| Crystal | Space group | Method | Result |
|---|---|---|---|
| In2Ga4AsP3Sb2 | C2 | DFT-r2SCAN | unit cell volume 603.5 Å³; number of formula units Z 2 |
| LiCoTe2 | R-3m | DFT-PBEsol | cell volume V (hexagonal axes, Z = 3) 247.1 Å³; volume per atom 20.59 Å³ |
| Ni2Rh7 | P-31m | DFT-r2SCAN | volume of the unit cell 118.8 Å³; number of atoms in the cell 9; volume per atom 13.20 Å³ |
| CdZnTe2 | Pmc2_1 | Stillinger-Weber (force field) | unit cell volume 248.5 Å³; number of formula units Z 2; volume per atom 31.06 Å³ |